Crystal, Symmetry, Theory, E above hull [meV atom⁻¹], Atomization energy per atom [eV/atom], D(E_F) [per eV per atom], Bare linear specific-heat coefficient γ_b [mJ/(mol K²)], Mass density [g/cm³], E_form (SOC) [eV/atom]
RbBi4S6, Cmcm, r2SCAN+rVV10, 52, 3.25, 0.16, 4.1, 6.26, -0.492
Ti3VIr2, Pmmm, r²SCAN, 101, 6.19, 0.63, 8.94, 10.72, -0.694